DFT results

| Formula | Space group | Method | Result |
|---|---|---|---|
| KBr2F8 | C2/m | r2SCAN+rVV10 | valence-band density-of-states effective mass 9.7 m₀; N_v at 300 K 7.6e+20 cm^-3; VB1–VB2 splitting in the spin channel of the VBM 0.54 eV |
| Ca3Ni2O7 | Cmc21 | HSE06 | valence-band density-of-states effective mass 1.6 m₀; N_v at 300 K 5.2e+19 cm^-3 |